DFT results

Formula, Symmetry, Functional, Result
Ru3B, Cmcm, r2SCAN meta-GGA, ruthenium 4d density of states at the Fermi energy per eV per ruthenium atom 0.97; boron 2p density of states at the Fermi energy per eV per boron atom 0.095
GaHfCo2, P4/mmm, r2SCAN meta-GGA, cobalt 3d density of states at the Fermi energy per eV per cobalt atom 0.22; hafnium 5d density of states at the Fermi energy per eV per hafnium atom 0.30; gallium 4s density of states at the Fermi energy per eV per gallium atom 0.026; gallium 4p density of states at the Fermi energy per eV per gallium atom 0.11
Ga2Pd3Mn, P2/m, r2SCAN meta-GGA, manganese 3d density of states at the Fermi energy per eV per manganese atom 0.20; palladium 4d density of states at the Fermi energy per eV per palladium atom 0.21; gallium 4s density of states at the Fermi energy per eV per gallium atom 0.070; gallium 4p density of states at the Fermi energy per eV per gallium atom 0.30
Ga4Na, I4/mmm, r2SCAN meta-GGA, gallium 4s density of states at the Fermi energy per eV per gallium atom 0.039; gallium 4p density of states at the Fermi energy per eV per gallium atom 0.18
GaZn5Ir6, Immm, r2SCAN meta-GGA, iridium 5d density of states at the Fermi energy per eV per iridium atom 0.75; zinc 3d density of states at the Fermi energy per eV per zinc atom 0.033; gallium 4s density of states at the Fermi energy per eV per gallium atom 0.029; gallium 4p density of states at the Fermi energy per eV per gallium atom 0.17
AlRuY4, C2/c, r2SCAN meta-GGA, yttrium 4d density of states at the Fermi energy per eV per yttrium atom 0.92; ruthenium 4d density of states at the Fermi energy per eV per ruthenium atom 0.34; aluminum 3p density of states at the Fermi energy per eV per aluminum atom 0.56
BaPdZn3, Pm-3m, r2SCAN meta-GGA, barium 5d density of states at the Fermi energy per eV per barium atom 1.03; palladium 4d density of states at the Fermi energy per eV per palladium atom 0.12; zinc 3d density of states at the Fermi energy per eV per zinc atom 0.004
NaMn3I8, R-3m, r2SCAN+U+rVV10, manganese 3d density of states at the Fermi energy per eV per manganese atom 0.30; iodine 5p density of states at the Fermi energy per eV per iodine atom 0.93
YRh4In3, R-3m, r2SCAN meta-GGA, yttrium 4d density of states at the Fermi energy per eV per yttrium atom 0.27; rhodium 4d density of states at the Fermi energy per eV per rhodium atom 0.52; indium 5s density of states at the Fermi energy per eV per indium atom 0.014; indium 5p density of states at the Fermi energy per eV per indium atom 0.25
Zn2AcCa, Fm-3m, r2SCAN meta-GGA, calcium 3d density of states at the Fermi energy per eV per calcium atom 0.36; actinium 6d density of states at the Fermi energy per eV per actinium atom 1.00; actinium 5f density of states at the Fermi energy per eV per actinium atom 0.29; zinc 3d density of states at the Fermi energy per eV per zinc atom 0.008
6H-perovskite Ir2InBa3O9, -, r2SCAN meta-GGA, barium 5d density of states at the Fermi energy per eV per barium atom 0.042; indium 5s density of states at the Fermi energy per eV per indium atom 0.00; indium 5p density of states at the Fermi energy per eV per indium atom 0.012; iridium 5d density of states at the Fermi energy per eV per iridium atom 0.90; oxygen 2p density of states at the Fermi energy per eV per oxygen atom 0.20
SmYbSe3, Cmcm, r2SCAN+rVV10, samarium 5d density of states at the Fermi energy per eV per samarium atom 0.017; ytterbium 5d density of states at the Fermi energy per eV per ytterbium atom 0.021; ytterbium 4f density of states at the Fermi energy per eV per ytterbium atom 1.26; selenium 4p density of states at the Fermi energy per eV per selenium atom 0.12